{"compound": "beta-CsCoO₂", "method": "r2SCAN+U", "calculated VBM–CBM gap [eV]": 1.76}
{"compound": "Ag1 In1", "space_group": "P3̄m1", "method": "PET-OMAD-S (machine-learned potential)", "remark": "without LO-TO splitting", "highest Γ-point phonon frequency [1/cm]": 159}
{"compound": "Ga1 S2 Y1", "space_group": "R3̄m", "method": "a calculation of effective masses (r2SCAN on HSE06's structure, without spin-orbit coupling)", "m_h* along the lightest direction [m_e]": 0.21, "hole effective mass in the heaviest direction [m_e]": 0.38, "energy separation between the highest and second-highest valence bands at the VBM k-point [eV]": 1.81, "minimum energy separation to the next conduction band for states near the CBM [eV]": 0.47, "smallest energy separation to the next band among states near the valence band maximum [eV]": 1.71}
{"compound": "O6 Re1 Sr2 Tc1", "space_group": "R3̄", "system": "transition: Curie", "method": "r2SCAN linear response, mean field", "T_C^MFA (linear response) [K]": 1260}
{"compound": "F6 Mo1 Ni1", "space_group": "R3̄", "method": "r2SCAN+U", "total magnetic moment per atom [μB per atom]": 0.00}
{"compound": "CaPtN", "space_group": "P-6m2", "method": "r2SCAN+rVV10", "lowest principal plasma energy [eV]": 0.65, "solar absorptance of a flat surface [%]": 55, "plasmonic figure of merit −ε′/ε″ at 633 nm": 0.76, "reflectivity at 633 nm [%]": 46, "ΔR between polarizations at 633 nm [points]": 74}
{"compound": "Ge1 Pd1 Ti1", "space_group": "F4̄3m", "system": "at 5 GPa", "method": "PBEsol", "lowest optical-branch frequency at the BZ center (negative for an imaginary mode) [1/cm]": 220.8, "isotropic average of the lattice thermal conductivity tensor at 300 K [W/(m·K)]": 33.27, "isotropic average of the lattice thermal conductivity tensor at 300 K in the absence of isotopic disorder [W/(m·K)]": 35.37}
{"compound": "As1 Cl1 Cu1", "space_group": "P3̄m1", "method": "r2SCAN, of the electrons alone, at long wavelengths", "index of refraction (n)": 2.732, "Δn": 0.683}